Simulation summary

Cs₂HgU₃S₈ in Cm was studied in r²SCAN+rVV10, where its net spin moment (with spin-orbit coupling) equals 3.68 μB per formula unit.